First-principles data

BaIn2Te2S2 (Cccm), at 600 K by r2SCAN+rVV10 → third-order force as a percentage of the second-order force for classical thermal displacements 28, percent of heat-carrying phonon scattering due to four-phonon processes 22, coherences' conductivity κ_C as a percentage of total lattice thermal conductivity 18
half-Heusler LiZnN by r2SCAN meta-GGA → first-neighbor distance r(Li–N) 2.11 Å, first-neighbor distance r(Zn–N) 2.11 Å
non-crystalline In40O60, Al_In defect, mean over sites by HSE06 hybrid DFT (remark: this method missed its lab check; a learned potential made the glass; only 1 of 6 sites gave a value) → E_vert(0→+1) referenced to the valence band maximum -0.15 eV, vertical (Franck–Condon) 0 → +1 transition level below the CBM 2.36 eV
Sr2Sc2(B2O5)(BO3)2 (P-1), N_O defect, site 1a at 0 0 0, in the growth that favours it most by r2SCAN with HSE06 band edges (remark: further charges may be stable) → ΔH_f (E_F = E_VBM + E_g/2) 1.37 eV
Ca2Ir2Ga3Sn (Cm) by r2SCAN meta-GGA → mean Bader charge on calcium atoms 1.40 e, mean Bader charge on iridium atoms -1.62 e, mean Bader charge on gallium atoms 0.13 e, mean Bader charge on tin atoms 0.07 e
CoAsO4 (I4_1md) by r2SCAN+U shifted to the HSE06 gap → photon energy at which the direct absorption coefficient reaches 1 μm⁻¹ 3.69 eV, theoretical blueshift of the absorption onset from the bandgap 0.43 eV, photon energy at which the direct absorption coefficient reaches 10 μm⁻¹ 4.02 eV, direct optical absorption coefficient α at λ = 589 nm 0.00 per μm, maximum theoretical PV efficiency for a 0.5-micrometer-thick absorber (direct absorption only) 0.6 %
(11-20)-oriented InGa4N2As3 surface (R3m), 7.4 Å film by HSE06 hybrid DFT → surface electron affinity (EA) 3.59 eV
AlInN2(010) [Pmc2_1] [wurtzite (10-10)] on top of zinc oxide (10-10) [P6_3mc] by r2SCAN+rVV10 → interfacial work of separation 3.25 J/m^2, shortest film–substrate distance 1.98 Å, interfacial dipole energy -0.510 eV
film of barium orthovanadate (0001) [R-3m] on Ba3Nb2O8(0001) [R-3m] by r2SCAN+rVV10 with HSE06 band edges → VBM of Ba3V2O8 relative to Ba3Nb2O8 -0.01 eV, CBM of Ba3V2O8 relative to Ba3Nb2O8 -0.86 eV
Mg4N2S (Cmcm) by r2SCAN meta-GGA → EFG V_zz (N) -1.22 ×10²¹ V/m², asymmetry parameter of the electric field gradient at N 0.68, unsigned quadrupole coupling constant (QCC) of N 0.603 MHz, highest N NQR frequency 0.555 MHz, EFG V_zz (S) -3.50 ×10²¹ V/m², asymmetry parameter of the electric field gradient at S 0.05
MgB4 (Pnma), C_B defect, site 4c at 0.22 0.25 0.85, in the growth that favours it most by r2SCAN with HSE06 band edges (remark: further charges may be stable) → ΔH_f (E_F = E_VBM + E_g/2) 1.55 eV
Al3Sb2As (Cmcm), +2.4% uniaxial strain along [001] by vdW-DF-cx → D(E) averaged from about 0.4 eV below to about 0.4 eV above E_F 0.361 states/eV per atom
Sc3PtCu2In3 (P-62m) by r2SCAN meta-GGA → theoretical E_g^SOC 0.00 eV
SrAg2Hg6 (Immm) by SOGGA (remark: doubtful: it includes the strain energy of another functional's geometry) → formation energy -0.12 eV/atom
TiMo4S8Se2, neutral V_S defect (site 2 of 8) in a sheet, 30-atom cell by r2SCAN meta-GGA → thickness excluding van der Waals radii 3.374 Å, average nearest-neighbor outward relaxation at the defect site -0.027 Å, largest host-atom relaxation distance 0.128 Å
Ca3Ga3Si2SbO14 (P321), +3% biaxial strain in the (0001) plane by HSE06+BSE → binding energy E_b of the lowest-energy direct exciton 0.788 eV, lowest dipole-allowed exciton energy 4.562 eV, RI at 589 nm (incl. excitons) 1.847